Within DD-r2SCANH with spin-orbit coupling, Li3GaGeO5 (Pna21) is found to have a calculated band gap of 7.22 eV. (H3O)Na2(HF)2(HF2)F2 (C2/m) was studied in r2SCAN+rVV10, where its net moment equals 0.00 μB per atom. SrLaTiO4 (C2/m, monoclinic) was studied in PBEsol+DMFT at 600 K, paramagnetic, where its mass enhancement by DMFT equals 2.4 and its electronic heat capacity coefficient γ by DMFT, per formula unit equals 27.8 mJ/(mol K²). Within r2SCAN with spin-orbit coupling, Ba2HfZrO6 (Fm-3m, cubic) is found to have a valley splitting of the valence edge in r2SCAN of 0.000 meV. LiRuGa2 (Fm-3m, cubic) was studied in r2SCAN, for the best-conducting or the mean polarisation, where its energy of the lowest plasmon for the best-conducting or the mean polarisation equals 3.78 eV. Zn2Ga2S5 (C2, monoclinic) was studied in r2SCAN+rVV10, where its net moment equals 0.00 μB per atom. AlGe2Se (P-3m1, trigonal) was studied in r2SCAN+rVV10, averaged at 300 K, where its mean hole mass equals 0.44 mₑ. Within PET-OMAD-S (machine-learned potential), B2 NiAl (Pm-3m) is found to have a shear modulus (Hill average) of 61.54 GPa, a Young's modulus (Hill average) of 163.1 GPa, an elastic constant C11 of 187.7 GPa, an elastic constant C12 of 139.6 GPa, an elastic constant C44 of 113.2 GPa and a Poisson's ratio (Hill average) of 0.325. Measurements on NiAl (Pm-3m) find a shear modulus of 71.5 GPa (B2, 298 K), a Young's modulus of 188 GPa (polycrystal, 298 K), a C11 of 212 GPa (B2, single crystal, 298 K), a C12 of 143 GPa (B2, single crystal, 298 K), a C44 of 116.8 GPa (single crystal) and a Poisson's ratio of 0.31 (CsCl type (B2)). LiBH4 (I-4) was studied in DFT-PBE, where its density equals 0.69 g/cm³, its energy above competing phases equals 24 meV/atom and its cohesive energy equals 3.14 eV/atom. In experiments on LiBH4 (Pnma), the density is 0.68 g/cm³. The (11-20) surface of Ta2BP (R-3m) (10.0 Å film) was studied in DFT-PBE, where its density of states within about 0.2 eV of the Fermi level equals 0.372 states/eV per atom. Within r2SCAN+rVV10, Rb2TaBr6 (Fm-3m, cubic) is found to have a largest atomic moment of 0.61 μB, a magnetisation of 0.04 T and a lead of parallel spins over the best other order of 4 meV per magnetic atom. VCuBe4 (P3m1, trigonal) was studied in DFT (LDA), where its density equals 4.61 g/cm³ and its states at Fermi level equals 0.33 per eV per atom. Li3BeTeCl3 (R3m, rhombohedral) was studied in r2SCAN+rVV10, where its volume equals 20.1 Å³ per atom. Within r2SCAN+rVV10, a sheet of PdNb2S6 (C2/m, monoclinic) (1 layer) is found to have a cleavage energy of 0.37 J/m². ThH2Br2 (R-3m, rhombohedral) was studied in optB86b-vdW, where its energy of formation equals -1.20 eV per atom. Within r2SCAN+rVV10, BaAgP (P63/mmc, hexagonal) is found to have a density of 5.95 g/cm³, an energy above competing phases of -62 meV/atom and a cohesive energy of 3.87 eV/atom.